DFT results

At the HSE06+SOC level, holes in InZr2C MAX phase shows a Seebeck coefficient at 300 K and a carrier concentration of 1e+18 cm⁻³ of -1 uV/K, a Seebeck coefficient at 300 K and a carrier concentration of 1e+19 cm⁻³ of -1 uV/K, a Seebeck coefficient at 300 K and a carrier concentration of 1e+20 cm⁻³ of -1 uV/K and a Seebeck coefficient at 300 K and a carrier concentration of 1e+21 cm⁻³ of 0 uV/K.
According to HSE06+SOC, holes in triclinic C6H10N3O6PZn (space group P-1) (remark: The holes are so heavy that they may hop rather than move in bands, which the calculation assumes) has a Seebeck coefficient at 300 K and a carrier concentration of 1e+18 cm⁻³ of 735 uV/K, a Seebeck coefficient at 300 K and a carrier concentration of 1e+19 cm⁻³ of 536 uV/K, a Seebeck coefficient at 300 K and a carrier concentration of 1e+20 cm⁻³ of 336 uV/K and a Seebeck coefficient at 300 K and a carrier concentration of 1e+21 cm⁻³ of 122 uV/K.
At the HSE06+SOC level, conduction electrons in tetragonal Bi2YO4F (space group P4/mmm) shows a Seebeck coefficient at 300 K and a carrier concentration of 1e+18 cm⁻³ of -343 uV/K, a Seebeck coefficient at 300 K and a carrier concentration of 1e+19 cm⁻³ of -160 uV/K and a Seebeck coefficient at 300 K and a carrier concentration of 1e+20 cm⁻³ of -45 uV/K.
At the r²SCAN+SOC level, conduction electrons in cubic cesium sodium yttrium chloride (space group Fm-3m) shows a Seebeck coefficient at 300 K and a carrier concentration of 1e+18 cm⁻³ of -660 uV/K, a Seebeck coefficient at 300 K and a carrier concentration of 1e+19 cm⁻³ of -463 uV/K, a Seebeck coefficient at 300 K and a carrier concentration of 1e+20 cm⁻³ of -272 uV/K and a Seebeck coefficient at 300 K and a carrier concentration of 1e+21 cm⁻³ of -115 uV/K.
At the r²SCAN+SOC level, conduction electrons in trigonal VAgTeO6 (space group P-31c) (remark: The undoped crystal's own electrons and holes change the coefficient by 10 μV/K or more up to 10¹⁹ per cm³ at 300 K, up to 10²⁰ at 600 K and up to 10²⁰ at 900 K, and the second set's often at heavier doping and lower temperature too. Those values hang on the gap, and on giving electrons and holes the same relaxation time. r2SCAN usually makes a gap too narrow. HSE06 gives these bands a gap of 1.08 eV) shows a Seebeck coefficient at 300 K and a carrier concentration of 1e+18 cm⁻³ of -101 uV/K, a Seebeck coefficient at 300 K and a carrier concentration of 1e+19 cm⁻³ of -259 uV/K, a Seebeck coefficient at 300 K and a carrier concentration of 1e+20 cm⁻³ of -159 uV/K and a Seebeck coefficient at 300 K and a carrier concentration of 1e+21 cm⁻³ of -38 uV/K.
According to HSE06+SOC, holes in orthorhombic NiSrC2 (space group Amm2) has a Seebeck coefficient at 300 K and a carrier concentration of 1e+18 cm⁻³ of 471 uV/K, a Seebeck coefficient at 300 K and a carrier concentration of 1e+19 cm⁻³ of 278 uV/K, a Seebeck coefficient at 300 K and a carrier concentration of 1e+20 cm⁻³ of 119 uV/K and a Seebeck coefficient at 300 K and a carrier concentration of 1e+21 cm⁻³ of 47 uV/K.
According to r²SCAN+SOC, conduction electrons in rutile magnesium fluoride has a Seebeck coefficient at 300 K and a carrier concentration of 1e+18 cm⁻³ of -413 uV/K, a Seebeck coefficient at 300 K and a carrier concentration of 1e+19 cm⁻³ of -222 uV/K and a Seebeck coefficient at 300 K and a carrier concentration of 1e+20 cm⁻³ of -73 uV/K.
According to HSE06+SOC, holes in monoclinic C2H3CuN4 (space group P21/c) has a Seebeck coefficient at 300 K and a carrier concentration of 1e+18 cm⁻³ of 715 uV/K, a Seebeck coefficient at 300 K and a carrier concentration of 1e+19 cm⁻³ of 516 uV/K, a Seebeck coefficient at 300 K and a carrier concentration of 1e+20 cm⁻³ of 318 uV/K and a Seebeck coefficient at 300 K and a carrier concentration of 1e+21 cm⁻³ of 124 uV/K.
According to r²SCAN+SOC, conduction electrons in rhombohedral magnesium orthovanadate (space group R-3m) (remark: The electrons are so heavy that they may hop rather than move in bands, which the calculation assumes) has a Seebeck coefficient at 300 K and a carrier concentration of 1e+18 cm⁻³ of -828 uV/K, a Seebeck coefficient at 300 K and a carrier concentration of 1e+19 cm⁻³ of -630 uV/K, a Seebeck coefficient at 300 K and a carrier concentration of 1e+20 cm⁻³ of -431 uV/K and a Seebeck coefficient at 300 K and a carrier concentration of 1e+21 cm⁻³ of -234 uV/K.
At the r²SCAN+SOC level, electrons in Y2Si3O3N4 (space group P-421m) shows a Seebeck coefficient at 300 K and a carrier concentration of 1e+18 cm⁻³ of -450 uV/K, a Seebeck coefficient at 300 K and a carrier concentration of 1e+19 cm⁻³ of -256 uV/K, a Seebeck coefficient at 300 K and a carrier concentration of 1e+20 cm⁻³ of -95 uV/K and a Seebeck coefficient at 300 K and a carrier concentration of 1e+21 cm⁻³ of -23 uV/K.
According to HSE06+SOC, conduction electrons in monoclinic AlAgP2S6 (space group C2) has a Seebeck coefficient at 300 K and a carrier concentration of 1e+18 cm⁻³ of -379 uV/K, a Seebeck coefficient at 300 K and a carrier concentration of 1e+19 cm⁻³ of -192 uV/K, a Seebeck coefficient at 300 K and a carrier concentration of 1e+20 cm⁻³ of -58 uV/K and a Seebeck coefficient at 300 K and a carrier concentration of 1e+21 cm⁻³ of -63 uV/K.
According to HSE06+SOC, holes in monoclinic Al2CaSr2As4 (space group C2/m) has a Seebeck coefficient at 300 K and a carrier concentration of 1e+18 cm⁻³ of 500 uV/K, a Seebeck coefficient at 300 K and a carrier concentration of 1e+19 cm⁻³ of 305 uV/K, a Seebeck coefficient at 300 K and a carrier concentration of 1e+20 cm⁻³ of 136 uV/K and a Seebeck coefficient at 300 K and a carrier concentration of 1e+21 cm⁻³ of 35 uV/K.
At the r²SCAN+SOC level, holes in orthorhombic HgAg2SiO4 (space group Fmm2) (remark: The undoped crystal's own electrons and holes change the coefficient by 10 μV/K or more up to 10²⁰ per cm³ at 300 K, up to 10²¹ at 600 K and up to 10²¹ at 900 K, and the second set's often at heavier doping and lower temperature too. Those values, of which some even have their sign reversed, hang on the gap, and on giving electrons and holes the same relaxation time. r2SCAN usually makes a gap too narrow. HSE06 gives these bands a gap of 1.09 eV) shows a Seebeck coefficient at 300 K and a carrier concentration of 1e+18 cm⁻³ of -83 uV/K, a Seebeck coefficient at 300 K and a carrier concentration of 1e+19 cm⁻³ of -19 uV/K, a Seebeck coefficient at 300 K and a carrier concentration of 1e+20 cm⁻³ of 231 uV/K and a Seebeck coefficient at 300 K and a carrier concentration of 1e+21 cm⁻³ of 116 uV/K.
According to r²SCAN+SOC, conduction electrons in monoclinic silver selenite (space group P21/c) has a Seebeck coefficient at 300 K and a carrier concentration of 1e+18 cm⁻³ of -485 uV/K, a Seebeck coefficient at 300 K and a carrier concentration of 1e+19 cm⁻³ of -290 uV/K and a Seebeck coefficient at 300 K and a carrier concentration of 1e+20 cm⁻³ of -118 uV/K.
At the r²SCAN+SOC level, holes in RhSbP (space group P21/c) (remark: The undoped crystal's own electrons and holes change the coefficient by 10 μV/K or more up to 10¹⁸ per cm³ at 600 K and up to 10¹⁹ at 900 K, and the second set's often at heavier doping and lower temperature too. Those values hang on the gap, and on giving electrons and holes the same relaxation time. r2SCAN usually makes a gap too narrow. HSE06 gives these bands a gap of 0.71 eV) shows a Seebeck coefficient at 300 K and a carrier concentration of 1e+18 cm⁻³ of 469 uV/K, a Seebeck coefficient at 300 K and a carrier concentration of 1e+19 cm⁻³ of 285 uV/K, a Seebeck coefficient at 300 K and a carrier concentration of 1e+20 cm⁻³ of 152 uV/K and a Seebeck coefficient at 300 K and a carrier concentration of 1e+21 cm⁻³ of 52 uV/K.
According to HSE06+SOC, holes in monoclinic GaCaSbO5 (space group C2/c) has a Seebeck coefficient at 300 K and a carrier concentration of 1e+18 cm⁻³ of 678 uV/K, a Seebeck coefficient at 300 K and a carrier concentration of 1e+19 cm⁻³ of 480 uV/K, a Seebeck coefficient at 300 K and a carrier concentration of 1e+20 cm⁻³ of 287 uV/K and a Seebeck coefficient at 300 K and a carrier concentration of 1e+21 cm⁻³ of 124 uV/K.
At the HSE06+SOC level, conduction electrons in trigonal V2ScBiO8 (space group P-3m1) shows a Seebeck coefficient at 300 K and a carrier concentration of 1e+18 cm⁻³ of -633 uV/K, a Seebeck coefficient at 300 K and a carrier concentration of 1e+19 cm⁻³ of -435 uV/K, a Seebeck coefficient at 300 K and a carrier concentration of 1e+20 cm⁻³ of -239 uV/K and a Seebeck coefficient at 300 K and a carrier concentration of 1e+21 cm⁻³ of -64 uV/K.
According to r²SCAN+SOC, conduction electrons in triclinic CdC2O4·3H2O (space group P-1) (remark: The electrons are so heavy that they may hop rather than move in bands, which the calculation assumes) has a Seebeck coefficient at 300 K and a carrier concentration of 1e+18 cm⁻³ of -752 uV/K, a Seebeck coefficient at 300 K and a carrier concentration of 1e+19 cm⁻³ of -554 uV/K, a Seebeck coefficient at 300 K and a carrier concentration of 1e+20 cm⁻³ of -355 uV/K and a Seebeck coefficient at 300 K and a carrier concentration of 1e+21 cm⁻³ of -155 uV/K.
At the r²SCAN+SOC level, electrons in ZnCrO4 (space group Cmcm) shows a Seebeck coefficient at 300 K and a carrier concentration of 1e+18 cm⁻³ of -625 uV/K, a Seebeck coefficient at 300 K and a carrier concentration of 1e+19 cm⁻³ of -427 uV/K, a Seebeck coefficient at 300 K and a carrier concentration of 1e+20 cm⁻³ of -238 uV/K and a Seebeck coefficient at 300 K and a carrier concentration of 1e+21 cm⁻³ of -105 uV/K.
At the r²SCAN+SOC level, holes in tetragonal silver tantalate shows a Seebeck coefficient at 300 K and a carrier concentration of 1e+18 cm⁻³ of 575 uV/K, a Seebeck coefficient at 300 K and a carrier concentration of 1e+19 cm⁻³ of 379 uV/K, a Seebeck coefficient at 300 K and a carrier concentration of 1e+20 cm⁻³ of 197 uV/K and a Seebeck coefficient at 300 K and a carrier concentration of 1e+21 cm⁻³ of 108 uV/K.
According to HSE06+SOC, electrons in orthorhombic Bi2Se3 (space group Pnma) has a Seebeck coefficient at 300 K and a carrier concentration of 1e+18 cm⁻³ of -487 uV/K, a Seebeck coefficient at 300 K and a carrier concentration of 1e+19 cm⁻³ of -291 uV/K, a Seebeck coefficient at 300 K and a carrier concentration of 1e+20 cm⁻³ of -111 uV/K and a Seebeck coefficient at 300 K and a carrier concentration of 1e+21 cm⁻³ of -30 uV/K.
At the r²SCAN+SOC level, holes in orthorhombic zinc oxysulfate (space group Cmcm) shows a Seebeck coefficient at 300 K and a carrier concentration of 1e+18 cm⁻³ of 611 uV/K, a Seebeck coefficient at 300 K and a carrier concentration of 1e+19 cm⁻³ of 413 uV/K, a Seebeck coefficient at 300 K and a carrier concentration of 1e+20 cm⁻³ of 223 uV/K and a Seebeck coefficient at 300 K and a carrier concentration of 1e+21 cm⁻³ of 68 uV/K.
According to r²SCAN+SOC, conduction electrons in triclinic V2CaK2O7 (space group P-1) (remark: The electrons are so heavy that they may hop rather than move in bands, which the calculation assumes) has a Seebeck coefficient at 300 K and a carrier concentration of 1e+18 cm⁻³ of -752 uV/K, a Seebeck coefficient at 300 K and a carrier concentration of 1e+19 cm⁻³ of -553 uV/K, a Seebeck coefficient at 300 K and a carrier concentration of 1e+20 cm⁻³ of -354 uV/K and a Seebeck coefficient at 300 K and a carrier concentration of 1e+21 cm⁻³ of -153 uV/K.
According to HSE06+SOC, conduction electrons in triclinic PtSi3As2 (space group P1) has a Seebeck coefficient at 300 K and a carrier concentration of 1e+18 cm⁻³ of -367 uV/K, a Seebeck coefficient at 300 K and a carrier concentration of 1e+19 cm⁻³ of -186 uV/K, a Seebeck coefficient at 300 K and a carrier concentration of 1e+20 cm⁻³ of -100 uV/K and a Seebeck coefficient at 300 K and a carrier concentration of 1e+21 cm⁻³ of -26 uV/K.
According to HSE06+SOC, electrons in cubic BaF2 (space group Fm-3m) has a Seebeck coefficient at 300 K and a carrier concentration of 1e+18 cm⁻³ of -403 uV/K, a Seebeck coefficient at 300 K and a carrier concentration of 1e+19 cm⁻³ of -212 uV/K and a Seebeck coefficient at 300 K and a carrier concentration of 1e+20 cm⁻³ of -68 uV/K.
According to HSE06+SOC, holes in rhombohedral CrMnK3O8 (space group R3m) has a Seebeck coefficient at 300 K and a carrier concentration of 1e+18 cm⁻³ of 652 uV/K, a Seebeck coefficient at 300 K and a carrier concentration of 1e+19 cm⁻³ of 454 uV/K, a Seebeck coefficient at 300 K and a carrier concentration of 1e+20 cm⁻³ of 257 uV/K and a Seebeck coefficient at 300 K and a carrier concentration of 1e+21 cm⁻³ of 96 uV/K.
At the HSE06+SOC level, conduction electrons in triclinic K3ReO2C4N4 (space group P-1) (remark: The electrons are so heavy that they may hop rather than move in bands, which the calculation assumes) shows a Seebeck coefficient at 300 K and a carrier concentration of 1e+18 cm⁻³ of -752 uV/K, a Seebeck coefficient at 300 K and a carrier concentration of 1e+19 cm⁻³ of -553 uV/K, a Seebeck coefficient at 300 K and a carrier concentration of 1e+20 cm⁻³ of -354 uV/K and a Seebeck coefficient at 300 K and a carrier concentration of 1e+21 cm⁻³ of -149 uV/K.
According to r²SCAN+SOC, holes in CaGe2 (space group P63mc) (remark: The undoped crystal's own electrons and holes change the coefficient by 10 μV/K or more up to 10²⁰ per cm³ at 300 K, up to 10²⁰ at 600 K and up to 10²⁰ at 900 K, and the second set's often at heavier doping and lower temperature too. Those values, of which some even have their sign reversed, hang on the overlap, and on giving electrons and holes the same relaxation time. r2SCAN can close a real gap. HSE06 gives these bands no gap) has a Seebeck coefficient at 300 K and a carrier concentration of 1e+18 cm⁻³ of -42 uV/K, a Seebeck coefficient at 300 K and a carrier concentration of 1e+19 cm⁻³ of -42 uV/K and a Seebeck coefficient at 300 K and a carrier concentration of 1e+20 cm⁻³ of -37 uV/K.
At the HSE06+SOC level, conduction electrons in monoclinic In2Ag2Te3Se (space group C2) shows a Seebeck coefficient at 300 K and a carrier concentration of 1e+18 cm⁻³ of -187 uV/K and a Seebeck coefficient at 300 K and a carrier concentration of 1e+19 cm⁻³ of -62 uV/K.
At the HSE06+SOC level, conduction electrons in orthorhombic arsenic pentasulfide (space group Fdd2) shows a Seebeck coefficient at 300 K and a carrier concentration of 1e+18 cm⁻³ of -576 uV/K, a Seebeck coefficient at 300 K and a carrier concentration of 1e+19 cm⁻³ of -379 uV/K, a Seebeck coefficient at 300 K and a carrier concentration of 1e+20 cm⁻³ of -191 uV/K and a Seebeck coefficient at 300 K and a carrier concentration of 1e+21 cm⁻³ of -57 uV/K.
According to HSE06+SOC, holes in hexagonal tungsten sulfoselenide (space group P-6m2) has a Seebeck coefficient at 300 K and a carrier concentration of 1e+18 cm⁻³ of 462 uV/K, a Seebeck coefficient at 300 K and a carrier concentration of 1e+19 cm⁻³ of 265 uV/K, a Seebeck coefficient at 300 K and a carrier concentration of 1e+20 cm⁻³ of 89 uV/K and a Seebeck coefficient at 300 K and a carrier concentration of 1e+21 cm⁻³ of 21 uV/K.
According to HSE06+SOC, holes in α-alane has a Seebeck coefficient at 300 K and a carrier concentration of 1e+18 cm⁻³ of 810 uV/K, a Seebeck coefficient at 300 K and a carrier concentration of 1e+19 cm⁻³ of 612 uV/K, a Seebeck coefficient at 300 K and a carrier concentration of 1e+20 cm⁻³ of 413 uV/K and a Seebeck coefficient at 300 K and a carrier concentration of 1e+21 cm⁻³ of 214 uV/K.